r²SCAN+rVV10 predicts that monoclinic C8H24Cl2N2O (C2/c) has a per-atom electron population of the occupied C(2p) states of 3.1, a band center ε_2p − E_VBM of occupied C states of -3.98 eV, a per-atom electron population of the occupied H(1s) states of 0.6, a band center ε_1s − E_VBM of occupied H states of -4.84 eV, a per-atom electron population of the occupied O(2p) states of 5.0 and a band center ε_2p − E_VBM of occupied O states of -3.48 eV.

r2SCAN gives orthorhombic Ti5AuSn3 (Ima2) a per-atom electron population of the occupied Ti(3d) states of 3.0, a normalized first moment of the occupied Ti 3d projected density of states about EF of -1.42 eV, a per-atom electron population of the occupied Au(5d) states of 9.6, a normalized first moment of the occupied Au 5d projected density of states about EF of -5.35 eV, a per-atom electron population of the occupied Sn(5s) states of 1.4 and a normalized first moment of the occupied Sn 5s projected density of states about EF of -7.94 eV.

r2SCAN gives orthorhombic FeTeSe (Pmn21) a per-atom electron population of the occupied Se(4p) states of 4.6 and a normalized first moment of the occupied Se 4p projected density of states about EF of -3.81 eV.

r2SCAN gives MgCu2As2 (I4/mmm) a per-atom electron population of the occupied Cu(3d) states of 9.7, a normalized first moment of the occupied Cu 3d projected density of states about EF of -3.36 eV, a per-atom electron population of the occupied As(4s) states of 1.8, a normalized first moment of the occupied As 4s projected density of states about EF of -11.32 eV, a per-atom electron population of the occupied As(4p) states of 4.2 and a normalized first moment of the occupied As 4p projected density of states about EF of -3.86 eV.